Within r²SCAN, Fe2 Ni1 P1 [I$\bar{4}$, No. 82] is found to have an elastic constant (C11) of 260 GPa, an elastic constant (C12) of 166 GPa, an elastic constant (C13) of 119 GPa, an elastic constant (C33) of 297 GPa, an elastic constant (C44) of 78.3 GPa and an elastic constant (C66) of 79.5 GPa.
ZrTi2Ni4As4 [Pm] was studied in r²SCAN, where its elastic constant (C44) equals 83.8 GPa, its elastic constant (C55) equals 69.5 GPa, its elastic constant (C66) equals 75.4 GPa, its elastic constant (C15) equals 5.4 GPa, its elastic constant (C25) equals 1.5 GPa and its elastic constant (C35) equals 7.9 GPa.
B1 Ca2 Ir2 [Immm, No. 71] was studied in r²SCAN, where its elastic constant (C44) equals 23.7 GPa, its elastic constant (C55) equals 4.0 GPa and its elastic constant (C66) equals 70.5 GPa.
Mn1 Rh1 Si2 Y1 [I$\bar{4}$m2, No. 119] was studied in r²SCAN, where its elastic constant (C11) equals 229 GPa, its elastic constant (C12) equals 89.3 GPa, its elastic constant (C13) equals 86.5 GPa, its elastic constant (C33) equals 234 GPa, its elastic constant (C44) equals 93.2 GPa and its elastic constant (C66) equals 90.8 GPa.
Cu1 In1 Sr1 [C2/m, No. 12] was studied in r²SCAN, where its elastic constant (C46) equals 5.6 GPa.
B4 Se7 Sr1 [Pmn2$_1$, No. 31] was studied in r²SCAN, where its elastic constant (C11) equals 99.7 GPa, its elastic constant (C12) equals 31.8 GPa, its elastic constant (C13) equals 25.5 GPa, its elastic constant (C22) equals 123 GPa, its elastic constant (C23) equals 15.5 GPa and its elastic constant (C33) equals 130 GPa.
Within r²SCAN, Al2 V5 [C2/m, No. 12] is found to have an elastic constant (C11) of 226 GPa, an elastic constant (C12) of 105 GPa, an elastic constant (C13) of 83.0 GPa, an elastic constant (C22) of 175 GPa, an elastic constant (C23) of 102 GPa and an elastic constant (C33) of 214 GPa.
Within r2SCAN+rVV10, Au1 Se6 Ta2 [C2/m, No. 12] is found to have an elastic constant (C11) of 40.3 GPa, an elastic constant (C12) of 11.1 GPa, an elastic constant (C13) of 18.1 GPa, an elastic constant (C22) of 149 GPa, an elastic constant (C23) of 28.5 GPa and an elastic constant (C33) of 135 GPa.
Within r²SCAN, NbMoSi [P-62m] is found to have an elastic constant (C11) of 389 GPa, an elastic constant (C12) of 161 GPa, an elastic constant (C13) of 159 GPa, an elastic constant (C33) of 338 GPa and an elastic constant (C44) of 144 GPa.
Within r²SCAN, La3Mg2Cu4 [C2/m] is found to have an elastic constant (C46) of -5.7 GPa.
Within r²SCAN, TaNi12Ge3 [P4/mmm] is found to have an elastic constant (C11) of 328 GPa, an elastic constant (C12) of 164 GPa, an elastic constant (C13) of 170 GPa, an elastic constant (C33) of 312 GPa, an elastic constant (C44) of 122 GPa and an elastic constant (C66) of 122 GPa.
Within r²SCAN, Al1 Ca1 Sn1 [P6$_3$/mmc, No. 194] is found to have an elastic constant (C11) of 109 GPa, an elastic constant (C12) of 38.5 GPa, an elastic constant (C13) of 22.7 GPa, an elastic constant (C33) of 59.9 GPa and an elastic constant (C44) of 35.2 GPa.